First-principles data

YBiHfO$_{5}$ in P2$_{1}$/c / r2SCAN+rVV10 / unit-cell volume (Z = 4): 449.6 Å³